First-principles data

Within r²SCAN, Mo<sub>3</sub>Si<sub>2</sub> (P4/mbm, no. 127) is found to have a cell volume (Z = 2) of 142.3 Å³.

Within r²SCAN, SiO<sub>2</sub> (C222<sub>1</sub>, no. 20) is found to have a unit-cell volume of 357.2 Å³ and a number of formula units Z of 8.

LiCoLa<sub>2</sub>C (P4/mmm, no. 123) was studied in GGA-PBEsol, where its unit cell volume equals 101.7 Å³ and its number of formula units Z equals 1.

Within r2SCAN+rVV10, Ag<sub>2</sub>NaSI (P4/mbm, no. 127) is found to have a volume of the unit cell of 241.6 Å³ and a number of atoms in the cell of 10.